Simulation summary

Crystal  Symmetry  Method  Result
Sr<sub>8</sub>CoMn<sub>2</sub>N<sub>8</sub>  C2/m, No. 12  r2SCAN meta-GGA  second-order elastic constant C<sub>11</sub> 103 GPa; second-order elastic constant C<sub>12</sub> 38.4 GPa; second-order elastic constant C<sub>13</sub> 41.5 GPa; second-order elastic constant C<sub>22</sub> 147 GPa; second-order elastic constant C<sub>23</sub> 43.5 GPa; second-order elastic constant C<sub>33</sub> 120 GPa
BaGeO<sub>3</sub> (barium germanate)  P-62m, No. 189  r2SCAN meta-GGA  second-order elastic constant C<sub>11</sub> 72.1 GPa; second-order elastic constant C<sub>12</sub> 32.2 GPa; second-order elastic constant C<sub>13</sub> 41.7 GPa; second-order elastic constant C<sub>33</sub> 193 GPa; second-order elastic constant C<sub>44</sub> 24.3 GPa